{"compound": "Mg2HgZnSe4", "space_group": "I-42m, No. 121", "method": "a search for surface states (r²SCAN)", "remark": "may differ on a face or cut of like energy", "computed in-gap extent of unoccupied surface states below the bulk CBM [eV]": 0.00, "computed in-gap extent of occupied surface states above the bulk VBM [eV]": 0.03, "computed combined extension of occupied and unoccupied surface states into the gap [eV]": 0.03}
{"compound": "CaY2O4", "space_group": "Fd-3m, No. 227", "method": "a search for surface states (r²SCAN)", "computed in-gap extent of unoccupied surface states below the bulk CBM [eV]": 0.56, "computed in-gap extent of occupied surface states above the bulk VBM [eV]": 0.45, "computed combined extension of occupied and unoccupied surface states into the gap [eV]": 1.01}